{"formula": "lithium silver bismuth antimonide Li4Ag2BiSb", "sg": "P-4m2, #115", "xc": "LAK", "remark": "doubtful: it includes the strain energy of another functional's geometry", "energy of mixing ΔE_mix (reference states: Li2AgBi and Li2AgSb, both in space group F-43m) [meV/atom]": 2.200}